Calculated properties

According to PBEsol, C15 NbCo2 (space group Fd-3m, cubic) has a volume of the unit cell of 293.5 Å³ and a number of atoms in the cell of 24.
At the r²SCAN level, CaAs2O6 (space group P63/mcm, hexagonal) shows a cell volume V (Z = 2) of 208.1 Å³.
At the PBE level, La2ScCu2 (space group P4/mbm, tetragonal) shows a unit cell volume (Z = 2) of 248.0 Å³.
According to rVV10, C6H2Al2Cl2O4 (space group P-1, triclinic) has a unit-cell volume (Z = 1) of 201.1 Å³.
At the MACE-MPA-0 (machine-learned potential) level, ordered Sn0.2Si0.3Ge0.5 (space group I-4m2, tetragonal) shows a unit cell volume of 486.3 Å³ and a number of atoms in the cell of 20.
According to GFN1-xTB (tight binding), Ga4AlPAs4 (space group Imm2, orthorhombic) has a unit cell volume (20 atoms) of 464.9 Å³.
At the r²SCAN level, Pb2OF2 (space group P42/nmc, tetragonal) shows a cell volume (Z = 4) of 384.8 Å³ and a volume per atom of 19.24 Å³.
At the rev-vdW-DF2 level, Sm-type Li shows a unit cell volume (hexagonal axes) of 181.4 Å³, a number of atoms in the cell of 9 and a volume per atom of 20.16 Å³.
According to PET-OMAD-S+D3(BJ) (machine-learned potential), Al2SSe2 (space group Imm2, orthorhombic) has a cell volume (Z = 2) of 222.9 Å³ and a volume per atom of 22.29 Å³.
At the r²SCAN+rVV10 level, Cs2LiInBr6 (space group R-3m, rhombohedral) shows a unit cell volume (hexagonal axes, 60 atoms) of 1920 Å³ and a volume per atom of 32.00 Å³.
At the r²SCAN level, Sc4Ga2O (space group P21/m, monoclinic) shows a volume of the unit cell of 270.6 Å³ and a number of formula units Z of 2.
According to PET-MAD-S 1.6 (machine-learned potential), Sn4S5Se2Te (space group Cm, monoclinic) has a cell volume of 615.5 Å³ and a number of atoms in the cell of 24.
According to HSE06, AuCu4Sn3 (space group Pmm2, orthorhombic) has a unit cell volume (Z = 1) of 147.4 Å³.
At the PET-OMat-S+D3(BJ) (machine-learned potential) level, monoclinic InSe (space group C2/m, monoclinic) shows a unit cell volume (8 atoms) of 201.9 Å³.
According to PBE+U, CsRb2V3O6 (space group P1, triclinic) has a unit cell volume (24 atoms) of 462.0 Å³.
According to non-SCC DFTB (tight binding), quartz (SiO2) (space group P3121, trigonal) has a cell volume of 110.6 Å³, a number of formula units Z of 3 and a volume per atom of 12.29 Å³.
At the LDA level, PtInTl (space group F-43m, cubic) shows a volume of the unit cell of 265.7 Å³, a number of formula units Z of 4 and a volume per atom of 22.14 Å³.
At the revPBE level, MnGeP2 (space group I-42d, tetragonal) shows a unit cell volume of 334.7 Å³ and a number of atoms in the cell of 16.
According to HSE06+D3, C12H18Cd2Cl4N6Te2 (space group P-1, triclinic) has a cell volume (Z = 1) of 577.6 Å³.
At the HSE06 level, TaW2Mo8 (space group C2/m, monoclinic) shows a cell volume V of 345.0 Å³ and a number of atoms in the cell of 22.
At the vdW-DF-cx level, Na3VB6O13 (space group P212121, orthorhombic) shows a volume of the conventional unit cell of 984.4 Å³ and a number of atoms in the cell of 92.
At the vdW-DF3-opt2 level, Li2Pt3B (space group P4332, cubic) shows a unit cell volume of 314.2 Å³ and a number of atoms in the cell of 24.
At the PBE level, NaKH2 (space group P4/mmm) shows a conventional cell volume (4 atoms) of 76.48 Å³.
According to Stillinger-Weber (force field), Zn5CdSe6 (space group P31m, trigonal) has a cell volume (12 atoms) of 282.3 Å³ and a volume per atom of 23.53 Å³.